Calculated properties

With r²SCAN, against HSE06's band edges, we obtain for interstitial Br in monoclinic Cu2GeS3 (Cc) an EC − ED of 0.70 eV, an EA − EV of 0.50 eV and a depth ΔE of the deepest defect level from the closer of Ec and Ev of 0.50 eV. With r²SCAN+U, we obtain for the calcium tantalum vanadium oxide Ca2TaVO6 (P-1) a K/μ of 1.91, a compressional wave velocity of 7.26 km/s, a transverse sound velocity of 4.03 km/s, an average sound velocity of 4.49 km/s, a Debye characteristic temperature of 588 K and a minimum lattice thermal conductivity of 1.7 W m-1 K-1. Calculations on n-type conduction in K3Rh(C2O4)2Cl2·4H2O (C2/m) with r²SCAN with spin–orbit coupling (remark: The electrons are so heavy that they may hop rather than move in bands, which the calculation assumes) yield a S (300 K, doping 1e+18 cm⁻³) of -733 μV/K, a S (300 K, doping 1e+19 cm⁻³) of -535 μV/K, a S (300 K, doping 1e+20 cm⁻³) of -335 μV/K and a S (300 K, doping 1e+21 cm⁻³) of -123 μV/K. Calculations on F on O's site in BaW2TeO9 (P21) (site 2a at 0.01 0.14 0.7) with r²SCAN with HSE06 band edges yield a no-phonon line energy for hole trapping by the defect in charge state 0 of 3.57 eV, a relaxation energy for hole capture in charge state 0 of 0.97 eV, an average phonon energy for hole capture in charge state 0 of 77 meV, a S (Huang–Rhys, lower bound) for h⁺ capture at q = 0 of 12.7, a classical energy barrier for hole capture by multiphonon emission at charge 0 of 1.73 eV and a peak emission energy Eem for hole capture at charge 0 (if radiative) of 2.60 eV. Calculations on TaNb2W (P2/m) with DFT (r2SCAN) yield a tantalum 5d density of states at the Fermi energy per eV per tantalum atom of 1.00, a niobium 4d density of states at the Fermi energy per eV per niobium atom of 0.95 and a tungsten 5d density of states at the Fermi energy per eV per tungsten atom of 0.62. Calculations on Se (C2221) with r²SCAN+rVV10 and r²SCAN yield an elastic stiffness constant C44 of 13.6 GPa, an elastic stiffness constant C55 of 3.1 GPa and an elastic stiffness constant C66 of 4.0 GPa. Calculations on a neutral Mo vacancy in a sheet of NbMoSe4 (36-atom cell, from the pure elements) with DFT (PBEsol) yield a ΔEf of 4.60 eV. Calculations on AsSiV (P4/nmm) with DFT (r2SCAN) yield a λep of 0.10, a percentage of the electron-phonon coupling constant λ from the three lowest branches of 17 %, a critical temperature for superconductivity of 0.00 K, a superconducting Tc from anisotropic theory of 0.00 K, an electronic specific heat coefficient γ including electron-phonon enhancement of 1.2 mJ/(K² mol of formula units) and a Fermi-level density of states g(EF) summed over spin of 0.16 per eV per atom. Calculations on SeSn3Te2 (P-3m1) (P3m1 chemical order, 17% hetero-pairs) with SOGGA yield a formation energy per atom of -0.35 eV atom⁻¹. Calculations on niobium at the titanium position in titanium tin oxide TiSn2O4 (P42/mbc) with r²SCAN with HSE06 band edges yield a 300 K emission peak width (FWHM) for capture of a VBM hole by the 0 charge state of 0.57 eV. Calculations on KOH·4H2O (P21/c) with r²SCAN+rVV10 yield a specific isochoric heat capacity cv at T = 298 K of 1.39 J/g·K. Calculations on a film of pyrite-type PdAs2(111) on rhombohedral Al2O3(0001) with r²SCAN+rVV10 yield a shortest interatomic distance across the interface of 2.02 Å and an interface dipole Δ of 0.295 eV.